Crystal	Space group	Theory	Result
SrMg2Hg6	Immm	SevenNet-l3i5 (machine-learned potential)	conventional cell volume 467.2 Å³; number of formula units Z 2
MoSeTe	#186	rev-vdW-DF2	conventional cell volume (Z = 2) 137.5 Å³
Ru2NbTi	#221	GGA-PBEsol	conventional cell volume (16 atoms) 236.3 Å³
RhPd8B	P-31m	r²SCAN	conventional cell volume (10 atoms) 142.5 Å³
Zn2Au3Ta	#123	HSEsol	conventional cell volume 95.33 Å³; number of atoms in the cell 6
HfTa3Mo4	P4/mmm	PET-OMat-S (machine-learned potential)	conventional cell volume (Z = 1) 137.2 Å³
baddeleyite (ZrO2)	-	MACE-MPA-0 (machine-learned potential)	conventional cell volume 147.7 Å³; number of atoms in the cell 12; volume per atom 12.31 Å³
Ti2SrBaO6	#225	GGA-PBE	conventional cell volume 506.2 Å³; number of atoms in the cell 40; volume per atom 12.65 Å³
GeC	#160	GFN1-xTB (tight binding)	conventional cell volume (hexagonal axes) 2087 Å³; number of atoms in the cell 168
B82-AlZr2	-	rev-vdW-DF2	conventional cell volume (6 atoms) 123.6 Å³
Ga6Hg2CdHf3	#12	GGA-PBEsol	conventional cell volume (24 atoms) 424.9 Å³
Ru4FeMnHf2	#139	r2SCAN+rVV10	conventional cell volume 239.6 Å³; number of formula units Z 2